## BiSe2 (C2/m, #12)
r2SCAN+rVV10 results
cell volume: 343.3 Å³
number of atoms in the cell: 12
volume per atom: 28.61 Å³

## MgCd2S2Se (I-4m2, #119)
WC results
cell volume V (Z = 2): 304.2 Å³

## BeF2 (F-43m, #216)
GGA-PBE results
volume of the unit cell (60 atoms): 1312 Å³
volume per atom: 21.86 Å³

## zinc-blende ZnSe (F-43m, #216)
GGA-PBE results
unit-cell volume (8 atoms): 190.5 Å³

## K3F2Cl (P-3m1)
MS1 results
cell volume (Z = 1): 139.6 Å³
volume per atom: 23.27 Å³

## Mn2Ni5Co (P3m1, #156)
SevenNet-l3i5 (machine-learned potential) results
conventional cell volume (8 atoms): 84.61 Å³

## Na2HgPdCl6 (P1, #1)
r2SCAN+rVV10 results
unit cell volume (Z = 1): 247.2 Å³
volume per atom: 24.72 Å³

## MnFeB8 (P2/m, #10)
SevenNet-0 (machine-learned potential) results
conventional cell volume: 72.06 Å³
number of formula units Z: 1

## Ba2GaSe4 (P21/c, #14)
r2SCANh results
volume of the unit cell: 1740 Å³
number of atoms in the cell: 56

## Ta2CrRuN2 (P4mm, #99)
LDA results
volume of the unit cell (6 atoms): 66.41 Å³

## Fe6SnGe2Si3 (P3m1, #156)
GGA-PBE results
unit cell volume: 168.6 Å³
number of formula units Z: 1

## BaCaSb3 (Pnna)
r2SCAN+rVV10 results
unit cell volume: 655.4 Å³
number of formula units Z: 4
volume per atom: 32.77 Å³

## Pd2Ni2GeSi3 (Pm)
GGA-PBE results
conventional cell volume (8 atoms): 112.2 Å³

## Cd4Te3Se (P-43m, #215)
r²SCAN results
cell volume: 268.8 Å³
number of formula units Z: 1

## RbK2ReO4 (I-4, #82)
SevenNet-0 (machine-learned potential) results
unit cell volume: 333.3 Å³
number of atoms in the cell: 16
volume per atom: 20.83 Å³

## CuHf2As3 (P-4m2, #115)
r²SCAN results
cell volume V: 108.0 Å³
number of formula units Z: 1

## CsCdI3 (Cmmm, #65)
HSE06 results
unit cell volume (Z = 4): 1067 Å³

## Ag40Au15Al (P1)
r²SCAN results
cell volume (Z = 1): 970.5 Å³
volume per atom: 17.33 Å³

## Rb2Ni3O7 (P-1)
r2SCAN+U+rVV10 results
cell volume V: 310.6 Å³
number of atoms in the cell: 24

## CsNiS2 (R-3m, #166)
PET-OMat-S (machine-learned potential) results
unit cell volume (hexagonal axes, 12 atoms): 266.1 Å³
volume per atom: 22.17 Å³

## Ba8Sr7Bi8In8ZrO48 (P1, #1)
B3LYP results
conventional cell volume (80 atoms): 1222 Å³

## Mo5W3 (P4/mmm, #123)
r2SCAN+SOC results
cell volume V: 125.9 Å³
number of formula units Z: 1
volume per atom: 15.74 Å³

## LaYO2H2 (P-4m2, #115)
r²SCAN results
cell volume V: 164.2 Å³
number of formula units Z: 2

## TlYO2 (R-3m, #166)
r2SCAN+rVV10 results
conventional cell volume (hexagonal axes): 200.2 Å³
number of atoms in the cell: 12